Simulation summary

With r²SCAN, we obtain for Zr4In3Al (P4/mmm) a real relative permittivity (n² − k²) at 633 nm of 2.5 and an imaginary relative permittivity (2nk) at 633 nm of 17.
With r²SCAN+rVV10, we obtain for Ag2 Se3 Sn1 (Cmc21) an electric field gradient (EFG) Vzz at silver nuclei of 4.12 ×10²¹ V/m², a η of the EFG at Ag of 0.69, an electric field gradient (EFG) Vzz at tin nuclei of -12.2 ×10²¹ V/m² and a η of the EFG at Sn of 0.63.